Computed values

Within MACE-MPA-0 (machine-learned potential), SrFePdGe2 [I-4m2] is found to have a conventional cell volume of 193.9 Å³, a number of formula units Z of 2 and a volume per atom of 19.39 Å³.

H4 Na2 Ni1 [I4/mmm] was studied in rMS-RPBEl, where its volume of the conventional unit cell equals 142.6 Å³ and its number of atoms in the cell equals 14.

Fe3 Ni3 Pt2 [P4mm] was studied in PBEsol, where its unit cell volume equals 96.45 Å³ and its number of atoms in the cell equals 8.

Within r2SCAN+rVV10, Al2 Mg1 Te4 [I-4] is found to have a volume of the conventional unit cell (Z = 2) of 451.1 Å³.

Ga1 P1 [P63/mmc] was studied in PBE+D4, where its conventional cell volume (Z = 2) equals 66.90 Å³.

Within PBEsol, ZnCr2O4 [I41/amd] is found to have a volume of the unit cell (28 atoms) of 282.4 Å³.

Al2 N5 Sc3 [I-4m2] was studied in PBEsol, where its cell volume V equals 253.0 Å³ and its number of formula units Z equals 2.

Within PBEsol, Ba2 O9 Sr1 Ti3 [P-3m1] is found to have a unit cell volume (15 atoms) of 184.1 Å³.

Within PBEsol, ilmenite NiTiO3 [R-3] is found to have a volume of the unit cell (hexagonal axes) of 294.8 Å³ and a number of formula units Z of 6.

Hf1 S3 Te1 Zr1 [Cm] was studied in PBE+D3(BJ), where its conventional cell volume equals 287.3 Å³ and its number of atoms in the cell equals 12.

Within PBE, Nb3 S6 Sr1 [R3m] is found to have a unit cell volume (hexagonal axes) of 590.4 Å³ and a number of formula units Z of 3.

O6 Sn1 Ti2 [P42/mnm] was studied in r2SCAN, where its unit cell volume equals 197.3 Å³ and its number of atoms in the cell equals 18.